DFT results

According to r2SCAN+rVV10, C40 NbSi2 (space group P6222) has a volume of the unit cell of 130.4 Å³ and a number of formula units Z of 3.
According to r2SCAN+rVV10, Cs2PaS6U (space group #225) has a volume of the unit cell (40 atoms) of 1154 Å³.
According to r²SCAN, AgGa4Pt3Y2 (space group #115) has a volume of the unit cell (10 atoms) of 186.7 Å³.
According to PBEsol, CCo4Ni2Zn2 (space group #123) has a volume of the unit cell of 94.38 Å³ and a number of formula units Z of 1.
According to r²SCAN, BaB4Se7 (space group Pmn21) has a volume of the unit cell of 477.4 Å³ and a number of atoms in the cell of 24.
According to PBEsol, LiBiSe2 (space group R3m) has a volume of the unit cell (hexagonal axes, 12 atoms) of 354.2 Å³ and a volume per atom of 29.51 Å³.
At the r²SCAN level, Au3Pd2Sm (space group #191) shows a volume of the unit cell of 116.4 Å³ and a number of formula units Z of 1.
At the SevenNet-l3i5 (machine-learned potential) level, B3Fe4 (space group #15) shows a volume of the unit cell (28 atoms) of 240.6 Å³.
At the r²SCAN level, C6Hf3Ta4V (space group #1) shows a volume of the unit cell (Z = 1) of 178.4 Å³.
At the HSE06 level, Hf6MnN2V (space group #38) shows a volume of the unit cell (Z = 2) of 339.4 Å³.
According to r²SCAN, LaCrOS2 (space group Pnma) has a volume of the unit cell (20 atoms) of 353.6 Å³.
According to CHGNet 0.3.0 (machine-learned potential), NbAs (space group P-6m2) has a volume of the unit cell of 35.83 Å³ and a number of formula units Z of 1.
At the HSE06 level, GaH6K3 (space group #225) shows a volume of the unit cell (Z = 4) of 624.1 Å³.
At the r2SCAN+rVV10 level, As2Au4Sr3 (space group #12) shows a volume of the unit cell (18 atoms) of 440.8 Å³.
At the PBEsol level, Au shows a volume of the unit cell of 68.00 Å³ and a number of atoms in the cell of 4.
At the HSEsol level, Ru4CoAu4 (space group I4/mmm) (remark: doubtful) shows a volume of the unit cell of 268.5 Å³ and a number of formula units Z of 2.
At the PBEsol level, N5Sc3Y2 (space group #139) shows a volume of the unit cell of 250.7 Å³ and a number of atoms in the cell of 20.
According to B1WC, AcLi2NaP2 (space group #164) has a volume of the unit cell (6 atoms) of 118.7 Å³.
At the r2SCAN+rVV10 level, Br5ClCs2Nb (space group #107) shows a volume of the unit cell (18 atoms) of 603.2 Å³ and a volume per atom of 33.51 Å³.
According to r²SCAN, Os2Sc (space group #227) has a volume of the unit cell of 397.4 Å³ and a number of atoms in the cell of 24.
According to r²SCAN, TiCu3 (space group Pm-3m) has a volume of the unit cell (Z = 1) of 52.36 Å³.
At the PBEsol level, alpha-Si3N4 (space group P31c) shows a volume of the unit cell (28 atoms) of 294.6 Å³ and a volume per atom of 10.52 Å³.
According to PBE+D3(BJ), Li4CuInSn2 (space group R-3m) has a volume of the unit cell (hexagonal axes) of 399.0 Å³ and a number of atoms in the cell of 24.
At the r²SCAN level, DyIr2Si2 (space group #139) shows a volume of the unit cell (Z = 2) of 163.1 Å³.
According to optB86b-vdW, Tl3In2Cl7 (space group P-1) has a volume of the unit cell (12 atoms) of 351.5 Å³ and a volume per atom of 29.29 Å³.
At the r2SCAN+rVV10 level, HfPd2Hg (space group P4/nmm) shows a volume of the unit cell (Z = 2) of 141.7 Å³.
At the r2SCAN+rVV10 level, Au2CdO2 (space group #141) shows a volume of the unit cell (Z = 4) of 319.8 Å³ and a volume per atom of 15.99 Å³.
According to PBEsol, AlS3Si (space group #162) has a volume of the unit cell of 190.0 Å³, a number of formula units Z of 2 and a volume per atom of 19.00 Å³.
According to PBE+D3(BJ), GaInSe2 (space group #187) has a volume of the unit cell of 215.1 Å³, a number of formula units Z of 2 and a volume per atom of 26.89 Å³.
At the r²SCAN level, In2O6Pu (space group #136) shows a volume of the unit cell (18 atoms) of 241.4 Å³.
At the r²SCAN level, AsCs5I3K (space group #14) shows a volume of the unit cell (80 atoms) of 4318 Å³.
According to rVV10, C2Sr (space group #136) has a volume of the unit cell of 123.1 Å³ and a number of atoms in the cell of 6.